DFT results

| compound | space group | functional | temperature coefficient of resistivity at 300 K [% per K] | electrical resistivity at 77 K [μΩ-cm] | electrical resistivity ρ at 300 K of a 8 nm wire oriented along the most favourable of the three axes [μΩ-cm] | current-weighted average electron MFP ⟨ℓ⟩ at 300 K [nm] | Drude relaxation time at 300 K [fs] | κ$_e$ (Wiedemann–Franz, 300 K) [W/mK] |
|---|---|---|---|---|---|---|---|---|
| AsCaFRu | P4/nmm | r2SCAN meta-GGA | 0.37 | 4.5 | 37 | 12 | 24 | 25 |
| LaIr2GeSi | I4mm | PBEsol+SOC | 0.37 | 3.6 | 20 | 9.2 | 15 | 33 |
| BiPtTe | P213 | PBEsol+SOC | 0.34 | 10 | 80 | 4.9 | 7.6 | 15 |
| NiPZr$_2$ | P2$_1$/m | r2SCAN meta-GGA | 0.37 | 5.8 | 32 | 4.5 | 12 | 17 |
| In$_6$PtSr | P4/mmm | r2SCAN meta-GGA | 0.34 | 3.7 | 32 | 12 | 11 | 42 |